Zr12CuAl3 (P4/mmm, no. 123) / r²SCAN / formation energy -0.22 eV atom⁻¹